Calculated properties

Q: What does DFT (PBEsol) give for Sr₂ZnN₂ [I4/mmm, no. 139]?
A: The unit-cell volume is 186.1 Å³ and the number of atoms in the cell is 10.

Task: estimate the DFT-LDA result for Sr₃PbTi₂O₉ [P3̄m1, no. 164].
Answer: unit-cell volume 186.6 Å³ and number of atoms in the cell 15

Task: estimate the r2SCAN meta-GGA result for AuCu₇O₄ [P2/m, no. 10].
Answer: unit-cell volume 161.2 Å³ and number of atoms in the cell 12

Task: estimate the MS2 result for Cd₄TeSeS₂ [Cm, no. 8].
Answer: unit-cell volume 450.1 Å³ and number of formula units Z 2

Q: What does r2SCAN meta-GGA give for BaCaMgWN₄ [P2₁/m, no. 11]?
A: The unit-cell volume (16 atoms) is 248.2 Å³.

Q: What does DFT (PBE) give for Li₂SnS₃ [C2/m, no. 12]?
A: The unit-cell volume is 446.9 Å³ and the number of formula units Z is 4.

Task: estimate the r2SCAN meta-GGA result for Zr₂PdN [R3m, no. 160].
Answer: unit-cell volume (hexagonal axes) 188.1 Å³ and number of atoms in the cell 12

Task: estimate the DFT (PBEsol) result for ZrV₅N₆ [P3̄m1, no. 164].
Answer: unit-cell volume 107.7 Å³ and number of formula units Z 1

Q: What does HSE06 hybrid DFT give for O3-NaScO₂ [R3̄m, no. 166]?
A: The unit-cell volume (hexagonal axes, Z = 3) is 140.2 Å³.

Q: What does DFT (PBEsol) give for SnSi₃C₂Ge₂ [P4̄m2, no. 115]?
A: The unit-cell volume is 129.0 Å³, the number of formula units Z is 1 and the volume per atom is 16.13 Å³.

Q: What does DFT (PBEsol) give for Cu2P2O7 [C2/m]?
A: The unit-cell volume (Z = 2) is 311.5 Å³.

Task: estimate the OFR2 result for BeGa₂Te₃Se [P1, no. 1].
Answer: unit-cell volume 185.7 Å³ and number of formula units Z 1

Q: What does r2SCAN meta-GGA give for NbPdSn [P6₃/mmc, no. 194]?
A: The unit-cell volume (6 atoms) is 107.3 Å³.

Task: estimate the PET-MAD-S 1.6 (machine-learned potential) result for Pb₂SSe [P3m1, no. 156].
Answer: unit-cell volume 138.0 Å³ and number of formula units Z 1

Task: estimate the CHGNet 0.3.0 (machine-learned potential) result for Na3N [P63/mmc].
Answer: unit-cell volume (8 atoms) 135.6 Å³

Task: estimate the r2SCAN+D3(BJ) result for BiSb₃As₄S₄ [Cm, no. 8].
Answer: unit-cell volume 595.4 Å³ and number of atoms in the cell 24

Task: estimate the r2SCAN meta-GGA result for ScNb₂B₂ [P4/mbm, no. 127].
Answer: unit-cell volume (Z = 2) 130.8 Å³ and volume per atom 13.08 Å³

Task: estimate the DFT-LDA result for LiInS₂ [P3m1, no. 156].
Answer: unit-cell volume (4 atoms) 78.13 Å³ and volume per atom 19.53 Å³

Task: estimate the PET-OMat-S (machine-learned potential) result for SrCaPd₂Al₆ [Amm2, no. 38].
Answer: unit-cell volume (20 atoms) 411.4 Å³ and volume per atom 20.57 Å³

Q: What does r2SCAN meta-GGA give for Hf5N4 [R-3m]?
A: The unit-cell volume (hexagonal axes) is 344.2 Å³, the number of formula units Z is 3 and the volume per atom is 12.75 Å³.

Q: What does MACE-MPA-0 (machine-learned potential) give for Mn2ReCdGe2 [Cccm]?
A: The unit-cell volume (24 atoms) is 416.8 Å³.

Q: What does HSE06 hybrid DFT give for Cu₃AlSiSe₅ [Cc, no. 9]?
A: The unit-cell volume (40 atoms) is 861.2 Å³.

Task: estimate the optB88-vdW result for LaPdGaSn [R3m, no. 160].
Answer: unit-cell volume (hexagonal axes) 283.3 Å³ and number of atoms in the cell 12

Q: What does DFT (PBEsol) give for NiAl2 [Cmcm]?
A: The unit-cell volume (12 atoms) is 157.4 Å³.

Q: What does rigid-ion Morse (force field) give for GeO₂ [I4₁/amd, no. 141]?
A: The unit-cell volume (12 atoms) is 122.3 Å³ and the volume per atom is 10.19 Å³.

Q: What does PET-OMAD-S (machine-learned potential) give for TlBiCl₄ [Cmmm, no. 65]?
A: The unit-cell volume (12 atoms) is 413.0 Å³.

Task: estimate the DFT (PBE) result for TiC [P-6m2].
Answer: unit-cell volume (Z = 1) 21.63 Å³ and volume per atom 10.82 Å³

Q: What does HSE06 hybrid DFT give for CoNiZnGe [I4̄m2, no. 119]?
A: The unit-cell volume (Z = 2) is 93.04 Å³.

Task: estimate the r2SCAN meta-GGA result for RuCoCu₂Al₂ [Fmm2, no. 42].
Answer: unit-cell volume (24 atoms) 314.1 Å³

Task: estimate the EAM (force field) result for TiTa₄Fe₅ [P4/mmm, no. 123].
Answer: unit-cell volume 138.9 Å³ and number of atoms in the cell 10

Task: estimate the PET-OMat-S (machine-learned potential) result for FeIn₄ [Im3̄m, no. 229].
Answer: unit-cell volume (Z = 2) 233.4 Å³

Task: estimate the r2SCAN+rVV10 result for RbSnH [P2₁/m, no. 11].
Answer: unit-cell volume (Z = 2) 178.4 Å³ and volume per atom 29.73 Å³